{"formula": "Fe2Co3Pt", "sg": "Cmmm", "xc": "PBEsol", "remark": "another spin order may be lower", "net magnetic moment [μB/formula unit]": 11.11}
{"formula": "Cs3NaZn2F9", "sg": "P-3m1", "xc": "r2SCAN", "net magnetic moment [μB/formula unit]": 1.00}
{"formula": "Heusler VMn2Al", "sg": "Fm-3m", "xc": "PBE", "remark": "doubtful", "net magnetic moment [μB/formula unit]": 1.99}
{"formula": "La3Si3Sb", "sg": "P2/m", "xc": "r2SCAN", "net magnetic moment [μB/formula unit]": 0.00}
{"formula": "BaCu2O4", "sg": "I41/a", "xc": "r2SCAN", "net magnetic moment [μB/formula unit]": 0.00}
{"formula": "NbV4Fe5", "sg": "P4/mmm", "xc": "r2SCAN", "net magnetic moment [μB/formula unit]": 4.8}
{"formula": "ErTlSeTe", "sg": "R3m", "xc": "PBE", "remark": "another spin order may be lower", "net magnetic moment [μB/formula unit]": 2.76}
{"formula": "LuAlTeO6", "sg": "P312", "xc": "r2SCAN", "net magnetic moment [μB/formula unit]": 0.00}